Calculated properties

amorphous germanium-arsenic-tellurium-sulfur (7 at.% Ge, 7 at.% As, 43 at.% Te and 43 at.% S) / r²SCAN+rVV10 (remark: a learned potential made the glass) / mass density 4.26 g/cm^3
amorphous Al-doped SiO2 (9 cation % Al) / r²SCAN+rVV10 (remark: a learned potential made the glass) / mass density 2.260 g/cm^3 / E-modulus 71.5 GPa / average cation coordination 4.00 / mean bond length 1.630 Å / ΔEf -2.98 eV per atom
orthorhombic Au3Si (space group Pmmn) / r2SCAN / ρ 14.6 g/cm^3
amorphous germanium-arsenic-tellurium (20 at.% Ge, 19 at.% As and 61 at.% Te) / r²SCAN+rVV10 (remark: a learned potential made the glass) / mass density 5.378 g/cm^3 / E-modulus 22.714 GPa / mean coordination number ⟨r⟩ 2.650 / mean bond length 2.653 Å / ΔEf 0.080 eV per atom